At the r2SCAN level, Lu6WO12 (space group R-3) shows a volume of 12.9 Å^3/atom.